Simulation summary

Cr3Si-type Mo$_3$Os by DFT-r2SCAN -> unit cell volume (8 atoms) 122.7 Å³
AsLaRh$_2$Si (I4mm) by AM05 -> unit cell volume 173.9 Å³, number of atoms in the cell 10
BrINbS$_2$ (P$\bar{1}$) by vdW-DF3-opt2 -> unit cell volume (10 atoms) 262.7 Å³
Zr2Rh4AlSb (R-3m) by DFT-PBEsol -> unit cell volume (hexagonal axes, 24 atoms) 389.0 Å³